Calculated properties

With r2SCAN, we obtain for Nb7Ru in I4/mmm, #139 a cell volume of 277.1 Å³ and a number of atoms in the cell of 16. With r2SCAN, we obtain for Sc2Nb2Fe2SiGe3 in Cm, #8 a cell volume of 316.1 Å³ and a number of atoms in the cell of 20. Calculations on CdAt2 in P42/nmc with rVV10 yield a cell volume (Z = 2) of 264.7 Å³. Calculations on VNbO4 in Pc, #7 with CHGNet 0.3.0 (machine-learned potential) yield a cell volume (Z = 2) of 139.8 Å³. Calculations on Ga4PAs3 in Amm2, #38 with PBE yield a cell volume of 367.6 Å³ and a number of formula units Z of 2. Calculations on GaIn5N6 in Cm, #8 with PET-MAD-S 1.6 (machine-learned potential) yield a cell volume of 355.3 Å³ and a number of atoms in the cell of 24. Calculations on NH4NO2 in Imm2, #44 with HSE06+D3 yield a cell volume of 171.4 Å³ and a number of atoms in the cell of 16. Calculations on ZrPd2 in Fddd, #70 with LDA yield a cell volume of 390.9 Å³ and a number of atoms in the cell of 24. Calculations on TiAlB4 in P6/mmm, #191 with PBEsol yield a cell volume of 101.2 Å³ and a number of formula units Z of 2. With GFN1-xTB (tight binding), we obtain for ordered Ga0.5Al0.5P in P2/m, #10 a cell volume (8 atoms) of 184.3 Å³ and a volume per atom of 23.03 Å³. Calculations on NiSn2 in P-3m1 with MACE-MPA-0 (machine-learned potential) yield a cell volume of 63.23 Å³, a number of atoms in the cell of 3 and a volume per atom of 21.08 Å³. With PBEsol, we obtain for ZrSi3O8 in C2, #5 a cell volume of 431.8 Å³, a number of atoms in the cell of 24 and a volume per atom of 17.99 Å³. Calculations on Mn2Fe5Ni3 in P2/m with optPBE-vdW (remark: doubtful) yield a cell volume (Z = 1) of 112.2 Å³. Calculations on IrIn2 in Fddd, #70 with HSE06 yield a cell volume (48 atoms) of 954.9 Å³. Calculations on carbon ditelluride (CTe2) in Pnma, #62 with r2SCAN+D3(BJ) yield a cell volume of 417.2 Å³ and a number of formula units Z of 4. With vdW-DF-cx, we obtain for KSb5S8 in Pc, #7 a cell volume of 1402 Å³, a number of formula units Z of 4 and a volume per atom of 25.03 Å³. Calculations on V3Sn5Ge in C2, #5 with PET-OMat-S (machine-learned potential) yield a cell volume (18 atoms) of 341.2 Å³ and a volume per atom of 18.96 Å³. With PBEsol, we obtain for GeNb3C3Sn in R3m, #160 a cell volume (hexagonal axes) of 386.5 Å³ and a number of formula units Z of 3. With PBE+D3(BJ), we obtain for ordered GeS1.25Te0.75 in Pm, #6 a cell volume (12 atoms) of 269.8 Å³. Calculations on LuNi in Pnma, #62 with BLYP yield a cell volume (Z = 4) of 156.2 Å³. Calculations on YIn2N3 in P-3m1, #164 with PBEsol yield a cell volume of 78.75 Å³ and a number of formula units Z of 1. Calculations on HfTi2N in Cmc2_1, #36 with SevenNet-0 (machine-learned potential) yield a cell volume of 242.0 Å³ and a number of atoms in the cell of 16. Calculations on Mg2YPO2 in I4/mmm, #139 with SevenNet-l3i5 (machine-learned potential) yield a cell volume (Z = 2) of 180.6 Å³. With PBEsol+U, we obtain for MgPbHfTiO6 in F-43m, #216 a cell volume (40 atoms) of 503.4 Å³. With PBEsol, we obtain for Mg2CoZn2Ag in C2/m a cell volume of 185.3 Å³, a number of atoms in the cell of 12 and a volume per atom of 15.44 Å³. Calculations on B2 cesium chloride with PBEsol yield a cell volume of 67.06 Å³ and a number of atoms in the cell of 2. Calculations on Cs4NaPbNS3 in P-1, #2 with r2SCAN yield a cell volume of 1461 Å³, a number of atoms in the cell of 40 and a volume per atom of 36.52 Å³. With PBEsol, we obtain for Pb3Si5 in R3m a cell volume (hexagonal axes, 24 atoms) of 645.3 Å³. Calculations on MgCdPd3Si in R3m with r2SCAN yield a cell volume (hexagonal axes) of 291.0 Å³ and a number of atoms in the cell of 18. Calculations on wurtz-stannite Cu2MnSiSe4 with r2SCAN+rVV10 yield a cell volume of 342.2 Å³ and a number of formula units Z of 2. With PET-MAD-S 1.6 (machine-learned potential), we obtain for molybdenum phosphide (MoP) in P6_3/mmc, #194 a cell volume of 115.4 Å³, a number of formula units Z of 4 and a volume per atom of 14.42 Å³. With PBEsol, we obtain for YWO4 in Cmmm, #65 a cell volume of 154.1 Å³ and a number of formula units Z of 2.